DFT results

[DFT-r2SCAN] amorphous O₇₅W₂₅, F replacing O, site average at EF = Ev, μ values from the F₂ and O₂ molecules (remark: the same calculation in HSE06 failed its lab check; a learned potential made the glass): E_f (q = +1) = -2.92 eV, E_f (q = 0) = -0.36 eV, E_f (q = -1) = 2.35 eV
[RPA+ on HSE06's orbitals] rock-salt muriate of potash, Schottky disorder (per vacancy pair): energy of formation as dissociated, fully charged defects = 2.46 eV
[DFT-r2SCAN] amorphous O₆₆.₆₇Zr₃₃.₃₃, C at an interstitial site, site-averaged, EF at VBM, referenced to graphite (remark: the same calculation in HSE06 failed its lab check; a learned potential made the glass): E_f (q = +4) = -5.48 eV, E_f (q = +3) = -2.82 eV, E_f (q = +2) = -1.34 eV, E_f (q = +1) = 1.58 eV, E_f (q = 0) = 4.31 eV, E_f (q = -1) = 7.23 eV
[DFT-r2SCAN] amorphous Hf₃₃.₃₃O₆₆.₆₇, Bi replacing Hf, site-averaged, EF at the VBM, relative to rhombohedral Bi and hcp Hf (remark: the same calculation in HSE06 failed its lab check; a learned potential made the glass): E_f (q = +1) = 7.88 eV, E_f (q = 0) = 8.89 eV, E_f (q = -1) = 9.72 eV, E_f (q = -2) = 13.75 eV